Within r2SCAN+rVV10, CuIn5Se4S4 [P-42m] is found to have a phonon free energy at 50 K of 29 meV atom⁻¹, a phonon free energy at 100 K of 24 meV atom⁻¹, a phonon free energy at 200 K of 1 meV atom⁻¹, a phonon free energy at 298 K of -32 meV atom⁻¹, a phonon free energy at 600 K of -178 meV atom⁻¹ and a phonon free energy at 1000 K of -429 meV atom⁻¹. NdTeF [P4/nmm] was studied in DFT-r2SCAN, where its phonon free energy at 50 K equals 27 meV atom⁻¹, its phonon free energy at 100 K equals 22 meV atom⁻¹, its phonon free energy at 200 K equals 1 meV atom⁻¹, its phonon free energy at 298 K equals -32 meV atom⁻¹, its phonon free energy at 600 K equals -176 meV atom⁻¹ and its phonon free energy at 1000 K equals -427 meV atom⁻¹. FeCH3PO3·H2O [P2_1] was studied in r2SCAN+rVV10, where its phonon free energy at 50 K equals 177 meV atom⁻¹, its phonon free energy at 100 K equals 176 meV atom⁻¹, its phonon free energy at 200 K equals 169 meV atom⁻¹, its phonon free energy at 298 K equals 158 meV atom⁻¹, its phonon free energy at 600 K equals 96 meV atom⁻¹ and its phonon free energy at 1000 K equals -27 meV atom⁻¹. Within r2SCAN+U, ilmenite-type MnCoO3 is found to have a phonon free energy at 50 K of 74 meV atom⁻¹, a phonon free energy at 100 K of 73 meV atom⁻¹, a phonon free energy at 200 K of 67 meV atom⁻¹, a phonon free energy at 298 K of 54 meV atom⁻¹, a phonon free energy at 600 K of -19 meV atom⁻¹ and a phonon free energy at 1000 K of -171 meV atom⁻¹. CaZn2WN4 [Pmn21] was studied in DFT-r2SCAN, where its phonon free energy at 50 K equals 67 meV atom⁻¹, its phonon free energy at 100 K equals 65 meV atom⁻¹, its phonon free energy at 200 K equals 54 meV atom⁻¹, its phonon free energy at 298 K equals 36 meV atom⁻¹, its phonon free energy at 600 K equals -55 meV atom⁻¹ and its phonon free energy at 1000 K equals -231 meV atom⁻¹. SnCs2S3 [C2/m] was studied in r2SCAN+rVV10, where its phonon free energy at 50 K equals 24 meV atom⁻¹, its phonon free energy at 100 K equals 16 meV atom⁻¹, its phonon free energy at 200 K equals -13 meV atom⁻¹, its phonon free energy at 298 K equals -52 meV atom⁻¹, its phonon free energy at 600 K equals -218 meV atom⁻¹ and its phonon free energy at 1000 K equals -496 meV atom⁻¹. Within DFT-r2SCAN, diopside-type MgCaGe2O6 is found to have a phonon free energy at 50 K of 74 meV atom⁻¹, a phonon free energy at 100 K of 72 meV atom⁻¹, a phonon free energy at 200 K of 65 meV atom⁻¹, a phonon free energy at 298 K of 50 meV atom⁻¹, a phonon free energy at 600 K of -29 meV atom⁻¹ and a phonon free energy at 1000 K of -189 meV atom⁻¹. Within DFT-r2SCAN, Cu3(CO3)2(OH)2 [P2_1/c] is found to have a phonon free energy at 50 K of 126 meV atom⁻¹, a phonon free energy at 100 K of 124 meV atom⁻¹, a phonon free energy at 200 K of 117 meV atom⁻¹, a phonon free energy at 298 K of 103 meV atom⁻¹, a phonon free energy at 600 K of 33 meV atom⁻¹ and a phonon free energy at 1000 K of -107 meV atom⁻¹. Within DFT-r2SCAN, ThK5F9 [Cmc2_1] is found to have a phonon free energy at 50 K of 35 meV atom⁻¹, a phonon free energy at 100 K of 31 meV atom⁻¹, a phonon free energy at 200 K of 12 meV atom⁻¹, a phonon free energy at 298 K of -16 meV atom⁻¹, a phonon free energy at 600 K of -147 meV atom⁻¹ and a phonon free energy at 1000 K of -378 meV atom⁻¹. Within DFT-r2SCAN, Al2SrGeO6 [C2/c] is found to have a phonon free energy at 50 K of 79 meV atom⁻¹, a phonon free energy at 100 K of 77 meV atom⁻¹, a phonon free energy at 200 K of 68 meV atom⁻¹, a phonon free energy at 298 K of 53 meV atom⁻¹, a phonon free energy at 600 K of -28 meV atom⁻¹ and a phonon free energy at 1000 K of -189 meV atom⁻¹. ZnCaSrP2 [Cmc2_1] was studied in DFT-r2SCAN, where its phonon free energy at 50 K equals 34 meV atom⁻¹, its phonon free energy at 100 K equals 30 meV atom⁻¹, its phonon free energy at 200 K equals 13 meV atom⁻¹, its phonon free energy at 298 K equals -15 meV atom⁻¹, its phonon free energy at 600 K equals -142 meV atom⁻¹ and its phonon free energy at 1000 K equals -371 meV atom⁻¹. Zn(O2)F2 [P2/c] was studied in r2SCAN+rVV10, where its phonon free energy at 50 K equals 54 meV atom⁻¹, its phonon free energy at 100 K equals 50 meV atom⁻¹, its phonon free energy at 200 K equals 31 meV atom⁻¹, its phonon free energy at 298 K equals 4 meV atom⁻¹, its phonon free energy at 600 K equals -119 meV atom⁻¹ and its phonon free energy at 1000 K equals -339 meV atom⁻¹. Within r2SCAN+rVV10, Ba6N2Te3 [R-3c] is found to have a phonon free energy at 50 K of 21 meV atom⁻¹, a phonon free energy at 100 K of 13 meV atom⁻¹, a phonon free energy at 200 K of -17 meV atom⁻¹, a phonon free energy at 298 K of -58 meV atom⁻¹, a phonon free energy at 600 K of -227 meV atom⁻¹ and a phonon free energy at 1000 K of -511 meV atom⁻¹. Within r2SCAN+rVV10, alpha-Ce(SO4)2·4H2O is found to have a phonon free energy at 50 K of 163 meV atom⁻¹, a phonon free energy at 100 K of 162 meV atom⁻¹, a phonon free energy at 200 K of 154 meV atom⁻¹, a phonon free energy at 298 K of 142 meV atom⁻¹, a phonon free energy at 600 K of 78 meV atom⁻¹ and a phonon free energy at 1000 K of -52 meV atom⁻¹. CaSbF5 [P2_1/c] was studied in DFT-r2SCAN, where its phonon free energy at 50 K equals 44 meV atom⁻¹, its phonon free energy at 100 K equals 41 meV atom⁻¹, its phonon free energy at 200 K equals 27 meV atom⁻¹, its phonon free energy at 298 K equals 3 meV atom⁻¹, its phonon free energy at 600 K equals -111 meV atom⁻¹ and its phonon free energy at 1000 K equals -321 meV atom⁻¹. wurtzite BeS [P6_3mc] was studied in DFT-r2SCAN, where its phonon free energy at 50 K equals 75 meV atom⁻¹, its phonon free energy at 100 K equals 74 meV atom⁻¹, its phonon free energy at 200 K equals 69 meV atom⁻¹, its phonon free energy at 298 K equals 57 meV atom⁻¹, its phonon free energy at 600 K equals -14 meV atom⁻¹ and its phonon free energy at 1000 K equals -163 meV atom⁻¹.